Calculated properties

With r²SCAN, we obtain for FeCo$_{10}$B$_{3}$ (space group Fm$\bar{3}$m, cubic) an avg. Bader charge (Fe) of 0.52 e, an avg. Bader charge (Co) of 0.10 e and an avg. Bader charge (B) of -0.52 e.

With r²SCAN, we obtain for La$_{2}$Pd$_{4}$Ge$_{3}$As (space group P4mm, tetragonal) an avg. Bader charge (La) of 1.61 e, an avg. Bader charge (Pd) of -0.53 e, an avg. Bader charge (Ge) of -0.16 e and an avg. Bader charge (As) of -0.61 e.

Calculations on Hf$_{2}$ZrNiPd$_{3}$As$_{4}$ (space group Pm, monoclinic) with r²SCAN yield an avg. Bader charge (Hf) of 1.71 e, an avg. Bader charge (Zr) of 1.69 e, an avg. Bader charge (Ni) of -0.08 e, an avg. Bader charge (Pd) of -0.53 e and an avg. Bader charge (As) of -0.86 e.

With r²SCAN, we obtain for MgCrRh$_{14}$ (space group P4/mmm, tetragonal) an avg. Bader charge (Mg) of 1.61 e, an avg. Bader charge (Cr) of 1.01 e and an avg. Bader charge (Rh) of -0.19 e.